Calculated properties

Lu2SnS4 (space group Pnma) was studied in r²SCAN+rVV10, where its volume of the unit cell (Z = 4) equals 678.7 Å³.

Rh₂CaSrO₆ (space group #12) was studied in PBEsol (remark: doubtful), where its unit cell volume equals 455.1 Å³ and its number of atoms in the cell equals 40.

Within HSE06, ZrScF₆ (space group #225) is found to have a volume of the conventional unit cell (Z = 4) of 560.2 Å³ and a volume per atom of 17.51 Å³.

Within PET-MAD-S 1.6 (machine-learned potential), W₂O₅ (space group #15) is found to have a cell volume V of 329.0 Å³ and a number of formula units Z of 4.